crystal  space group  system  functional  remark  result
BaMgBiH  P4/nmm  -  r2SCAN meta-GGA  -  formation energy -0.8 eV/atom
Se34Te29Ge27Sb10 glass  -  -  r²SCAN+rVV10  a learned potential made the glass; its conductivities tend to be high  Cahill-Pohl minimum thermal conductivity at 300 K 0.26 W/(m K); Cahill-Pohl minimum thermal conductivity at high temperature 0.26 W/(m K); longitudinal speed of sound 2.27 km/s; transverse speed of sound 1.21 km/s
Ba2GeTe2Se2  P21/m  F on Te's site, site 2e at 0.61 0.25 0.91  r²SCAN+rVV10 with HSE06 band edges  -  unpaired electrons (charge +1) 0.00; unpaired electrons (charge 0) 1; unpaired electrons (charge -1) 0.00
Ti4Ir2Pd3  C2/m  193Ir Mössbauer spectrum  r2SCAN meta-GGA  -  isomer shift against Ir metal (Ir) 1.64 mm/s